Calculated properties

According to r2SCAN, Nb3Ta2Ti2B4C4 (space group #71) has a unit cell volume of 318.9 Å³, a number of formula units Z of 2 and a volume per atom of 10.63 Å³.
At the GFN1-xTB (tight binding) level, Sn3Ge5 (space group #115) shows a cell volume (8 atoms) of 217.2 Å³.
At the PBE level, Ga5AlAs6 (space group Cm) shows a volume of the conventional unit cell of 573.9 Å³ and a number of atoms in the cell of 24.
At the HSE06+D3 level, Cr2CCl2 (space group #164) shows a volume of the conventional unit cell (5 atoms) of 72.00 Å³ and a volume per atom of 14.40 Å³.